DFT results

r²SCAN+rVV10 with HSE06 band edges gives the fluorite ThO2(111)/trigonal Ac2O3(0001) heterojunction a valence offset (film less substrate) of 0.0529 eV and a conduction offset (film less substrate) of 1.20 eV.
r²SCAN+rVV10 with HSE06 band edges gives the monoclinic AlGa3N4(010) [wurtzite (11-20)]/hexagonal WSe2(0001) heterojunction a valence offset (film less substrate) of -1.21 eV and a conduction offset (film less substrate) of 1.11 eV.
r²SCAN+rVV10 with HSE06 band edges predicts that the cubic RbCaF3(110)/rhombohedral LaAlO3(10-14) heterojunction has a valence offset (film less substrate) of -3.03 eV and a conduction offset (film less substrate) of 0.45 eV.
r²SCAN+rVV10 with HSE06 band edges predicts that R-3m B6O(0001) on R-3m Sr3V2O8(0001) has a valence offset (film less substrate) of 0.99 eV and a conduction offset (film less substrate) of -1.44 eV.
r²SCAN+rVV10 with HSE06 band edges predicts that the monoclinic HfSe3(001)/orthorhombic CsS(011) heterojunction has a valence offset (film less substrate) of -0.54 eV and a conduction offset (film less substrate) of -2.42 eV.
r²SCAN+rVV10 with HSE06 band edges gives I41/amd NbBO4(110) on Fd-3m Si(100) a valence offset (film less substrate) of -2.80 eV and a conduction offset (film less substrate) of 0.388 eV.
r²SCAN+rVV10 with HSE06 band edges predicts that the tetragonal CuAlS2(110)/rhombohedral KDyS2(10-11) heterojunction (remark: 4f levels left out) has a valence offset (film less substrate) of 0.61 eV and a conduction offset (film less substrate) of 0.58 eV.
r²SCAN+rVV10 with dielectric-dependent hybrid r²SCAN band edges predicts that I-42d MgSiAs2(110) on I-42d AgInS2(110) (remark: this method missed its lab check) has a valence offset (film less substrate) of 0.52 eV and a conduction offset (film less substrate) of 0.74 eV.
r²SCAN+rVV10 with HSE06 band edges predicts that the zircon-type HfSiO4(110)/hexagonal BaAgP(10-10) heterojunction has a valence offset (film less substrate) of -5.20 eV and a conduction offset (film less substrate) of 1.36 eV.
r²SCAN+rVV10 with HSE06 band edges predicts that the β-SiB3(110)/orthorhombic LaOS(110) heterojunction has a valence offset (film less substrate) of 0.99 eV and a conduction offset (film less substrate) of 0.67 eV.
r²SCAN+rVV10 with HSE06 band edges predicts that the tetragonal Ba4As2O(101)/rock-salt MgO(100) heterojunction has a valence offset (film less substrate) of 3.11 eV and a conduction offset (film less substrate) of -2.45 eV.
r²SCAN+rVV10 with HSE06 band edges predicts that the tetragonal HfO2(001)/monoclinic SrSiO3(11-1) heterojunction has a valence offset (film less substrate) of 0.230 eV and a conduction offset (film less substrate) of 0.0768 eV.
r²SCAN+rVV10 with HSE06 band edges gives the tetragonal Ca2ZnN2(001)/monoclinic HfZrO4(001) [ferroelectric hafnia (100)] heterojunction a valence offset (film less substrate) of 3.25 eV and a conduction offset (film less substrate) of -0.870 eV.
r²SCAN+rVV10 with HSE06 band edges predicts that the rock-salt KF(100)/c-BN(110) heterojunction has a valence offset (film less substrate) of -3.93 eV and a conduction offset (film less substrate) of -1.32 eV.
r²SCAN+rVV10 with HSE06 band edges predicts that the hexagonal MgTe(11-20)/monoclinic AlNbO4(20-1) heterojunction has a valence offset (film less substrate) of 1.67 eV and a conduction offset (film less substrate) of -0.33 eV.
r²SCAN+rVV10 with HSE06 band edges predicts that the hexagonal MoTe2(0001)/trigonal La2O2S(0001) heterojunction has a valence offset (film less substrate) of 0.607 eV and a conduction offset (film less substrate) of -2.27 eV.
r²SCAN+rVV10 with HSE06 band edges predicts that the trigonal CaI2(0001)/monoclinic NiPS3(001) heterojunction has a valence offset (film less substrate) of 0.0273 eV and a conduction offset (film less substrate) of 1.31 eV.
r²SCAN+rVV10 with HSE06 band edges gives the rhombohedral RbTbS2(0001)/orthorhombic Cs2S3(110) heterojunction (remark: 4f levels left out) a valence offset (film less substrate) of 0.449 eV and a conduction offset (film less substrate) of 1.16 eV.
r²SCAN+rVV10 with HSE06 band edges predicts that the tetragonal CuAlS2(110)/kesterite Cu2ZnSnS4(100) heterojunction has a valence offset (film less substrate) of -0.263 eV and a conduction offset (film less substrate) of 1.54 eV.
r²SCAN+rVV10 with HSE06 band edges predicts that the chalcopyrite MgGeAs2(001)/orthorhombic Ba2PdF6(100) heterojunction has a valence offset (film less substrate) of 2.77 eV and a conduction offset (film less substrate) of 0.26 eV.
r²SCAN+rVV10 with HSE06 band edges predicts that the cubic GeTe(100)/tetragonal SnF4(001) heterojunction has a valence offset (film less substrate) of 5.38 eV and a conduction offset (film less substrate) of 0.12 eV.
r²SCAN+rVV10 with HSE06 band edges predicts that the cubic YN(100)/hexagonal AlN(10-10) heterojunction has a valence offset (film less substrate) of 1.47 eV and a conduction offset (film less substrate) of -3.11 eV.
r²SCAN+rVV10 with HSE06 band edges gives F-43m BAs(110) on P21/c Pb2O3(10-1) a valence offset (film less substrate) of 1.13 eV and a conduction offset (film less substrate) of 0.90 eV.
r²SCAN+rVV10 with HSE06 band edges predicts that the hexagonal CdS(10-10)/olivine-type Ca2GeO4(101) heterojunction has a valence offset (film less substrate) of 1.49 eV and a conduction offset (film less substrate) of -1.77 eV.